Simulation summary

NpSc2Na3S6 in C2/m, #12 | r2SCAN | V_zz(Sc) 0.24 ×10²¹ V/m² | EFG asymmetry parameter η at the Sc site 0.15 | absolute value of the nuclear quadrupole coupling constant of scandium 1.25 MHz | highest zero-field quadrupole resonance frequency of the Sc nuclei 0.268 MHz
PuNaRb2OF5 in I4mm, #107 | r2SCAN+U | V_zz(Rb) -2.98 ×10²¹ V/m² | EFG asymmetry parameter η at the Rb site 0.06 | absolute value of the nuclear quadrupole coupling constant of rubidium 9.61 MHz | highest zero-field quadrupole resonance frequency of the Rb nuclei 4.81 MHz | V_zz(Na) -0.081 ×10²¹ V/m² | EFG asymmetry parameter η at the Na site 0.25